Calculated properties

zinc-blende tin carbide
functional: LAK
conventional cell volume: 132.7 Å³
number of formula units Z: 4
volume per atom: 16.58 Å³

monoclinic CaFeIn3O4 (space group C2/m, no. 12)
functional: r²SCAN
conventional cell volume: 1038 Å³
number of atoms in the cell: 72